Task: estimate the PET-OMAD-S (machine-learned potential) result for CaCu5-type SrCu5 [P6/mmm].
Answer: volume of the unit cell (Z = 1) 91.82 Å³

Task: estimate the HSE result for Al₂Ni₄ZrSc [P6̄m2].
Answer: unit-cell volume (8 atoms) 115.2 Å³

Task: estimate the GGA-PBEsol result for AgCuY₂Se₄ [Cm].
Answer: conventional cell volume 375.9 Å³ and number of formula units Z 2

Task: estimate the r2SCAN+rVV10 result for ReK₂I₂Cl₄ [I4/mmm].
Answer: volume of the conventional unit cell (Z = 2) 550.1 Å³

Task: estimate the HSE result for carborundum (SiC) [P6̄m2].
Answer: unit-cell volume 125.8 Å³ and number of formula units Z 6

Task: estimate the GGA-PBEsol result for AgCuSc₂O₄ [C2/m].
Answer: unit-cell volume (Z = 4) 416.3 Å³

Task: estimate the r2SCAN+rVV10 result for BiY₂P [R3̄m].
Answer: volume of the conventional unit cell (hexagonal axes) 318.8 Å³ and number of atoms in the cell 12

Q: What does PET-OMAD-S+D3(BJ) (machine-learned potential) give for Ga₅P₄As [R3m]?
A: The conventional cell volume (hexagonal axes) is 600.3 Å³ and the number of formula units Z is 3.

Task: estimate the r²SCAN result for PbHgYb₃H₂ [I4mm].
Answer: unit cell volume (Z = 2) 283.4 Å³

Task: estimate the r²SCAN result for Ru₂Ni₂LaBaGe₄ [C222].
Answer: cell volume V (Z = 2) 385.5 Å³

Task: estimate the r2SCAN+D3(BJ) result for Li₂NaRbS₂ [P4mm].
Answer: unit cell volume (6 atoms) 127.5 Å³

Task: estimate the HSE result for RbCuHfTe3 [Pnma].
Answer: unit-cell volume (Z = 4) 750.0 Å³ and volume per atom 31.25 Å³